1. Nb2C (space group P-3m1): r2SCAN+SOC electronic density of states near the Fermi level (within about 0.4 eV) 0.416 states/eV per atom